First-principles data

According to PBEsol, with the gap widened to HSE06's, GaSiAsSe (P-3m1) has a high-frequency dielectric constant with the band gap corrected to the HSE06 value of 8.9 and a static dielectric constant with the band gap corrected to the HSE06 value of 10.6.